crystal; symmetry; theory; magnetic ions' share of the states at the poorer edge of the gap by DMFT, taken as 0 if there is no gap or a wide band sets it [%]
Co3N; P6322; r2SCAN+DMFT at 600 K with a fixed double counting; 0.00